DFT results

Within r2SCAN, Cr₂MnGa (space group Imm2, No. 44) is found to have a total magnetic moment per atom of 0.00 μB per atom.

Within HSE06, PrAgO (space group P4/nmm) is found to have a total magnetic moment per atom of 0.66 μB per atom.

Within PBEsol, Fe₄Ga₃Si (space group Im3̄m, No. 229) is found to have a total magnetic moment per atom of 0.19 μB per atom.

Within r2SCAN, NaPd3H4 (space group Pbam) is found to have a total magnetic moment per atom of 0.00 μB per atom.

Within r2SCAN, Mn₂Pd₅Zn (space group Pbam, No. 55) is found to have a total magnetic moment per atom of 1.12 μB per atom.

Pa₂Ni₉P (space group R3m, No. 160) was studied in r2SCAN, where its total magnetic moment per atom equals 0.00 μB per atom.

MgMn₂Pt₃ (space group P4/mmm, No. 123) was studied in r2SCAN, where its total magnetic moment per atom equals 0.00 μB per atom.

Pb₃GeS₄ (space group Pm, No. 6) was studied in r2SCAN, where its total magnetic moment per atom equals 0.00 μB per atom.